Formula	Symmetry	System	Functional	Remark	Result
Cr(110) bonded to ZrSiO4(100)	-	-	r²SCAN+rVV10 with HSE06 band edges	-	electron barrier 1.79 eV
MnCoIrGe	F-43m	-	r2SCAN meta-GGA	-	states at Fermi level with spin-orbit coupling 0.25 per eV per atom
RbTaCl6	R-3m	-	r²SCAN+rVV10	-	electron density of states mass 4.0 m_e; effective density of conduction states at 300 K 2e+20 per cm³; distance to the next conduction band 0.11 eV; hole mass 1.6 m_e; hole density of states mass 1.8 m_e; effective density of valence states at 300 K 6.1e+19 per cm³
SrCa2Ni9	R-3m	-	r2SCAN meta-GGA	-	shear modulus 50.2 GPa; Young's modulus 131 GPa; Poisson ratio 0.30; density 6.62 g/cm³; hydrostatic bulk modulus 111 GPa; universal anisotropy index 0.32
Ba2MgPd3Sb4	P-4m2	-	r²SCAN+rVV10	-	states at Fermi level with spin-orbit coupling 0.33 per eV per atom
La3CoBi	Pm-3m	-	r²SCAN+rVV10	-	wavelength (dip in reflectance) 650 nm; reflectance (dip in reflectance) 40 %
Pd6AuAs	C2/m	-	r2SCAN meta-GGA	-	energy of formation -0.18 eV/atom
Ba2MgGe2O7	P-421m	-	r2SCAN meta-GGA	-	rms displacement at 298 K (O, c) 0.094 Å; rms displacement at 298 K (O, perpendicular to c) 0.106 Å
HPC-bismuth(III) oxide	-	electrons in the conduction band	HSE06 with spin–orbit coupling	-	highest power factor over relaxation time (with a coefficient of at least 100 microvolt per K, 300 K) 6.1 ×10¹⁰ W/(m K² s)
W3BC	Cmcm	-	r2SCAN meta-GGA	-	shear modulus 174 GPa; Young's modulus 449 GPa; Poisson ratio 0.29; density 16.4 g/cm³; hydrostatic bulk modulus 353 GPa; universal anisotropy index 0.24
Al25Si12.5O62.5 glass	-	interstitial copper atom, mean of the individual site values	HSE06 hybrid DFT	this method missed its lab check; a learned potential made the glass; HSE06 spreads holes too much in silica	vertical level above valence band (charge -1 to 0) 1.66 eV; vertical level below conduction band (charge -1 to 0) 4.08 eV
Ta4GaC2S	P-6m2	-	r2SCAN meta-GGA	-	mean Bader basin volume (Ta) 12.9 Å³; mean Bader basin volume (Ga) 19.3 Å³; mean Bader basin volume (C) 11.2 Å³; mean Bader basin volume (S) 17.8 Å³
amorphous Ge0.7Si0.3O1.71N0.19 on 4H-SiC	-	-	r²SCAN with hybrid band edges	a learned potential made the glass; this method failed a lab check: barrier for electrons	electron barrier 0.695 eV
NaTlZrCl6	P-31c	-	r²SCAN+rVV10	-	theoretical least direct gap 3.24 eV; theoretical band gap with spin-orbit coupling 3.01 eV
Ba2GaSe3	C2/m	-	r2SCAN meta-GGA	-	volume 35.9 Å³/atom
ScIr2Si4	Pnma	-	r2SCAN meta-GGA	-	states at the Fermi level 0.20 per eV per atom